DFT results

formula  symmetry  theory  cell volume V (5 atoms) [Å³]  volume per atom [Å³]
Ag2Ga3  P-3m1  AM05  92.43  18.49